Simulation summary

Within DFT-r2SCAN, half-Heusler HfNiSn (F-43m) (at 300 K) is found to have a frequency ω at which the normalized cumulative κ_L of 100 nm grains reaches 50% of 91 cm-1 and a frequency ω at which the normalized cumulative κ_L of 100 nm grains reaches 90% of 158 cm-1.
monoclinic CsLuW2O8 (P2/c) (evaluated at temperature T = 300 K) was studied in DFT-r2SCAN, where its frequency ω at which the normalized cumulative κ_L of 100 nm grains reaches 50% equals 62 cm-1 and its frequency ω at which the normalized cumulative κ_L of 100 nm grains reaches 90% equals 306 cm-1.
Within r2SCAN+rVV10, tetragonal CaAl2Te4 (P4/nbm) (evaluated at temperature T = 300 K) is found to have a frequency ω at which the normalized cumulative κ_L of 100 nm grains reaches 50% of 50 cm-1 and a frequency ω at which the normalized cumulative κ_L of 100 nm grains reaches 90% of 309 cm-1.
Within r2SCAN+rVV10, rhombohedral WTe2 (R3m) (evaluated at temperature T = 300 K) is found to have a frequency ω at which the normalized cumulative κ_L of 100 nm grains reaches 50% of 60 cm-1 and a frequency ω at which the normalized cumulative κ_L of 100 nm grains reaches 90% of 96 cm-1.